r²SCAN+U+rVV10 gives monoclinic PdCoK2Cl6 [P2_1/c] an E_f of -1.41 eV atom⁻¹. r2SCAN meta-GGA predicts that hexagonal Li2ThC3N6 [P6_322] has an E_f of -0.74 eV atom⁻¹. r²SCAN+rVV10 gives trigonal YLi2RbSb2 [P-3m1] an E_f of -0.93 eV atom⁻¹. r²SCAN+rVV10 gives trigonal HgAs2O6 [P-31m] an E_f of -1.21 eV atom⁻¹.